DFT results

r²SCAN+rVV10 gives tetragonal CuInSnS4 (P4_122, #91) a net magnetic moment μ of 0.0 μB per atom.
r²SCAN+rVV10 gives rhombohedral thorium nitride fluoride (R-3m, #166) a net magnetic moment μ of 0.0 μB per atom.
DFT (PBEsol) gives rhombohedral ScNiF6 (R-3, #148) (at 6 GPa) a net magnetic moment μ of 0.1 μB per atom.
DFT (PBEsol) predicts that tetragonal NbVF6 (I4/mmm, #139) (under biaxial strain of +4.5% in the (001) plane) has a net magnetic moment μ of 0.0 μB per atom.